First-principles data

PBEsol+U gives LuTeCl (P4/nmm) a cell volume V of 140.6 Å³ and a number of atoms in the cell of 6. PBE+D3(BJ) predicts that ordered GaSe0.625S0.375 (P3m1, no. 156) has a unit-cell volume (16 atoms) of 374.5 Å³ and a volume per atom of 23.40 Å³.